Calculated properties

Crystal & Space group & Case & Method & Remark & Result \\
\hline
NaAgPbF6 & P42nm & - & r2SCAN shifted to the HSE06 gap & - & calculated absorption onset relative to the band gap 0.26 eV; energy at which direct absorption first reaches 10 per micrometre 2.77 eV; α$_{direct}$ at λ = 589 nm 0.00 per μm; ideal solar conversion efficiency of a 0.5 micron thick PV cell without phonon-assisted absorption 14.7 % \\
Ta3Nb4W4 & C2/m & - & r²SCAN & metallic, and in good metals electrons carry most of the heat & bulk-to-shear modulus ratio 3.86; longitudinal wave speed c$_L$ 4.60 km/s; speed of sound (transverse waves) 2.02 km/s; mean sound velocity v$_m$ 2.28 km/s; Θ$_D$ 263 K; minimum phonon thermal conductivity 0.72 W m-1 K-1 \\
cubic Bi$_3$Ga$_5$O$_{12}$ & Ia$\bar{3}$d & vanadium substituting for Ga, Wyckoff 24d, x = 0.38, y = 0, z = 0.25, optimal growth conditions for forming this defect & r2SCAN with HSE06 band edges & further charges may be stable & formation energy at the VBM for charge state +2 -3.27 eV; formation energy at the VBM for charge state 0 1.88 eV \\
trigonal FrCaBiCl$_6$ & P312 & - & r2SCAN+rVV10 & - & m$_e$* in the ab plane 1.5 m₀; m$_e$* along c 1.4 m₀ \\
Co4SnSb12 & Im-3 & - & r²SCAN & - & average Co Bader charge -0.20 e; average Sn Bader charge 0.35 e; average Sb Bader charge 0.04 e \\
trigonal Nb$_3$SICl$_6$ & P3m1 & - & r2SCAN+rVV10 & - & atomic volume 23.6 Å3/atom \\
MgZnMnO4 & Imma & at 300 K & r2SCAN+U & - & grain-interior phonon thermal conductivity parallel to a at 100 nm grain size 12 W m-1 K-1; phonon thermal conductivity in the b direction inside one 100 nm grain 9.3 W m-1 K-1; lattice thermal conductivity κ$_L$ of an individual 100 nm crystallite along the c axis 9.1 W m-1 K-1 \\
Sc2In2Al3N7 & Cm & - & DD-RSH-CAM & - & calculated bandgap 3.42 eV \\
BaFeS2O8 & P-3 & neutral Cu interstitial, 36-atom cell & HSE & - & calculated gap between the highest occupied and lowest unoccupied levels 0.140 eV; net magnetic moment of the simulation cell (spin only) 11 Bohr magnetons; maximum atom-resolved spin moment 3.365 Bohr magnetons \\
orthorhombic Hg$_2$CdF$_6$ & Cmce & - & derived from DFT (r2SCAN) & - & band gap of the r2SCAN starting point for G0W0 2.04 eV \\
monoclinic Ca$_5$VO$_6$ & C2/m & +2% strain applied along the [010] axis & GGA-PBEsol & not the ground state & lowest zone-center optical phonon frequency (negative if imaginary) 182.0 cm^-1 \\
1L-WS$_2$ with a ZrO$_2$(101) [P4$_2$/nmc] overlayer & - & - & r2SCAN+rVV10 & this method missed its lab check & film material's bulk static relative permittivity normal to the interface 49.9; surface-normal component of the film material's bulk electronic dielectric tensor 5.11 \\